{"compound": "C₄H₈N₂S₂", "space_group": "C2/c, no. 15", "system": "under 6 GPa", "method": "r2SCAN+rVV10", "hole mass (harmonic mean over directions) [m_e]": 2.136}
{"compound": "EuAuIn₄", "space_group": "Cmcm, no. 63", "method": "r2SCAN", "bulk modulus [GPa]": 56}
{"compound": "MgMn4S5", "space_group": "I4/mmm", "method": "r2SCAN, Reuss's bound at 300 K", "Reuss bulk modulus at 300 K by r2SCAN [GPa]": 78.8}
{"compound": "La2CuSb4", "space_group": "P-4m2", "method": "PBEsol + SOC", "plasma energy [eV]": 4.3, "root mean square Fermi speed [×10⁶ m/s]": 0.68, "states of both spins at Fermi level [per eV per atom]": 0.41, "electron phonon coupling lambda": 0.34, "transport electron phonon coupling": 0.41, "phonon energy below which half of the transport coupling lies [meV]": 12}